[DFT-PBEsol] MgCdZn4Se6 (Pmm2): mean atomic volume = 23.9 Å³ per atom